When Rh2Ti (#65) is calculated with DFT (r2SCAN), the 3d-projected electron count per Ti site in the occupied bands is 2.7, the occupied Ti 3d band centre relative to E_F is -2.35 eV, the 4d-projected electron count per Rh site in the occupied bands is 8.3 and the occupied Rh 4d band centre relative to E_F is -2.83 eV. We ran DFT (LDA) on Cl2CrF (#71) and found that its calculated largest gap near E_F is 1.062 eV and its calculated electronic gap between occupied and empty levels is 1.062 eV. When ordered RbSnSb0.5As0.5 (#156) is calculated with hybrid DFT (HSE06), the calculated E_gap is 0.51 eV. When BrCa6I2N3 (#164) is calculated with DFT (r2SCAN), the cell volume per atom is 22.0 Å^3/atom. We ran r²SCAN+U+rVV10 on NaAgMnBr6 (P312) and found that its calculated E_g^dir is 0.24 eV. When ZrSi2 on top of O-terminated diamond(100) is calculated with DFT (r2SCAN), the areal energy density of the interface is -4.61 J/m^2. When In3Sc3Zn2 (#189) is calculated with DFT (r2SCAN), the principal component of the electric field gradient at the scandium site is 2.10 ×10²¹ V/m², the Sc-site field-gradient asymmetry parameter is 0.33, the size of the Sc NMR quadrupolar coupling C_Q is 11.2 MHz, the highest zero-field quadrupole resonance frequency of the Sc nuclei is 2.37 MHz, the principal component of the electric field gradient at the zinc site is -1.72 ×10²¹ V/m² and the Zn-site field-gradient asymmetry parameter is 0.00. When Br7Ce2K (#65) is calculated with r²SCAN+U, the DOS effective mass m_d* of the conduction band is 38 m₀, the 300 K effective density of conduction-band states N_C is 5.9e+21 cm^-3, the gap to the next-higher conduction band in the same spin channel is 0.00 eV, the m_h* (DOS) is 30 m₀, the N_v at 300 K is 4.1e+21 cm^-3 and the energy offset ΔE to the next same-spin valence band is 0.00 eV. When FeRuScTa (#216) is calculated with DFT (r2SCAN), the optical dielectric constant (real part, 633 nm) is 13 and the imaginary part of the dielectric constant at a wavelength of 633 nm is 23. We ran DFT (r2SCAN) on Au2Ba2Sn (#15) and found that its ε_2^inter(3 eV) is 6.2 and its ε_2^inter(5 eV) is 6.8. We ran DFT (r2SCAN) on Co2Fe4MnPd (#139) and found that its cell volume per atom is 12.4 Å^3/atom. We ran DFT (r2SCAN) on AsCe6Mg23 (#225) and found that its Ce-5d N(E_F) per eV per Ce atom is 1.34, its Ce-4f N(E_F) per eV per Ce atom is 0.41, its As-4s N(E_F) per eV per As atom is 0.009 and its As-4p N(E_F) per eV per As atom is 0.056. When P3Rh4TiY2 (#115) is calculated with DFT (r2SCAN), the principal component of the electric field gradient at the yttrium site is -2.52 ×10²¹ V/m², the Y-site field-gradient asymmetry parameter is 0.47, the principal component of the electric field gradient at the titanium site is 0.77 ×10²¹ V/m², the Ti-site field-gradient asymmetry parameter is 0.00, the size of the Ti NMR quadrupolar coupling C_Q is 4.59 MHz and the highest zero-field quadrupole resonance frequency of the Ti nuclei is 0.983 MHz. When Ni3Rh4Ir (C2/m) is calculated with DFT (r2SCAN), the 3d-projected electron count per Ni site in the occupied bands is 8.7, the occupied Ni 3d band centre relative to E_F is -2.19 eV, the 4d-projected electron count per Rh site in the occupied bands is 8.2, the occupied Rh 4d band centre relative to E_F is -3.08 eV, the 5d-projected electron count per Ir site in the occupied bands is 7.8 and the occupied Ir 5d band centre relative to E_F is -3.67 eV. When AlFe2Rh4Zn (#123) is calculated with DFT (r2SCAN), the average QTAIM charge of Fe is 0.73 e, the average QTAIM charge of Rh is -0.97 e, the average QTAIM charge of Zn is 0.40 e and the average QTAIM charge of Al is 2.00 e. We ran hybrid DFT (HSE06) on kieserite-type CoSeO4·H2O and found that its largest sphere-integrated Co moment magnitude is 2.63 μB.